r²SCAN + spin-orbit coupling gives valence-band holes in Sr₂Al₂O₅ (Ima2, #46) a Seebeck coefficient at 600 K (doping 1e+18 per cm³) of 664 μV/K, a Seebeck coefficient at 600 K (doping 1e+19 per cm³) of 466 μV/K, a Seebeck coefficient at 600 K (doping 1e+20 per cm³) of 268 μV/K and a Seebeck coefficient at 600 K (doping 1e+21 per cm³) of 90 μV/K. r²SCAN + spin-orbit coupling gives valence-band holes in YCuSeS (P3m1, #156) a Seebeck coefficient at 600 K (doping 1e+18 per cm³) of 625 μV/K, a Seebeck coefficient at 600 K (doping 1e+19 per cm³) of 428 μV/K, a Seebeck coefficient at 600 K (doping 1e+20 per cm³) of 243 μV/K and a Seebeck coefficient at 600 K (doping 1e+21 per cm³) of 107 μV/K.